Calculated properties

## BiIn₂SbTe₆ (space group Cm, #8)
PBE+D3(BJ) results
cell volume: 628.9 Å³
number of formula units Z: 2

## CaSrTi₂O₆ (space group P4/mmm, #123)
DFT (PBE) results
cell volume: 119.6 Å³
number of formula units Z: 1
volume per atom: 11.96 Å³

## C₁₀H₆B₂F₄N₄ (space group C2/m, #12)
HSE06+D3 results
cell volume: 548.5 Å³
number of atoms in the cell: 52

## Sc4B3Bi (space group P-6m2)
r2SCAN meta-GGA results
cell volume (80 atoms): 1332 Å³

## fcc palladium
LAK results
cell volume: 65.48 Å³
number of atoms in the cell: 4
volume per atom: 16.37 Å³

## Pd₂In (space group Pnma, #62)
r²SCAN+rVV10 results
cell volume (Z = 4): 195.2 Å³

## Pd₅Al₂ (space group C2/c, #15)
r2SCAN meta-GGA results
cell volume: 408.6 Å³
number of atoms in the cell: 28
volume per atom: 14.59 Å³

## erbium phosphide (space group Fm3̄m, #225)
r2SCAN meta-GGA results
cell volume: 175.9 Å³
number of formula units Z: 4

## Sr₂ZnPAs (space group P2₁/m, #11)
r2SCAN meta-GGA results
cell volume: 278.4 Å³
number of atoms in the cell: 10

## Mg₂LaTaO₆ (space group P2₁/c, #14)
DFT (PBEsol) results
cell volume: 245.2 Å³
number of atoms in the cell: 20

## NaCoSi₂O₆ (space group Pbca, #61)
r2SCAN meta-GGA results
cell volume: 795.2 Å³
number of formula units Z: 8

## MnTaO₄ (space group P2/c, #13)
PET-OMat-S (machine-learned potential) results
cell volume: 136.6 Å³
number of formula units Z: 2
volume per atom: 11.39 Å³

## Cs2KYF6 (space group Fm-3m)
r²SCAN+rVV10 results
cell volume (Z = 4): 820.4 Å³
volume per atom: 20.51 Å³

## Sr₂HfS₄ (space group P2₁/m, #11)
r²SCAN+rVV10 results
cell volume: 377.6 Å³
number of formula units Z: 2

## In₂BP₃ (space group I4̄m2, #119)
DFT (PBEsol) results
cell volume: 240.6 Å³
number of formula units Z: 2

## Zn₄S₃Se (space group Cm, #8)
Stillinger-Weber (force field) results
cell volume: 329.5 Å³
number of formula units Z: 2

## magnesium cobaltite (space group Pmmn, #59)
r2SCAN meta-GGA results
cell volume: 265.2 Å³
number of formula units Z: 4
volume per atom: 9.473 Å³

## Sr₃CaO₈ (space group P2, #3)
SevenNet-0 (machine-learned potential) results
cell volume: 177.3 Å³
number of atoms in the cell: 12

## Tl₂InP₂S₇ (space group C2/m, #12)
r²SCAN+rVV10 results
cell volume: 1189 Å³
number of formula units Z: 4

## 1T-VS2 (space group P-3m1)
r²SCAN+D4 results
cell volume (3 atoms): 53.19 Å³

## Cs₂ThF₆ (space group C2/m, #12)
HSE06 hybrid DFT results
cell volume (18 atoms): 394.7 Å³

## potassium tetrafluoroaurate (space group I4/mcm, #140)
optB88-vdW results
cell volume: 413.3 Å³
number of formula units Z: 4
volume per atom: 17.22 Å³

## ScRhSi₃ (space group Cmmm, #65)
DFT (PBEsol) results
cell volume (20 atoms): 324.7 Å³

## MoCoPt₂ (space group C2/m, #12)
r2SCAN meta-GGA results
cell volume (Z = 40): 2254 Å³

## K₃RbAg₂Sb₂ (space group Pm, #6)
DFT (PBEsol) results
cell volume: 271.9 Å³
number of formula units Z: 1

## Co₂Al₂Sn (space group P3̄m1, #164)
DFT (PBEsol) results
cell volume: 73.09 Å³
number of formula units Z: 1

## MgYCuP₂ (space group Cm, #8)
DFT (PBEsol) results
cell volume (Z = 2): 183.8 Å³

## GdTa2Ge2 (space group I4/mmm)
r2SCAN meta-GGA results
cell volume (Z = 2): 195.9 Å³

## CdPb4SSe4 (space group I-4m2)
HSE06 hybrid DFT results
cell volume: 737.8 Å³
number of atoms in the cell: 20

## VCoSi (space group Pnma, #62)
SevenNet-0 (machine-learned potential) results
cell volume: 144.9 Å³
number of formula units Z: 4
volume per atom: 12.07 Å³

## GeBrF (space group Pnma, #62)
r²SCAN+rVV10 results
cell volume (12 atoms): 269.2 Å³

## Ti₂Ni (space group Fd3̄m, #227)
PET-MAD-S 1.6 (machine-learned potential) results
cell volume (96 atoms): 1422 Å³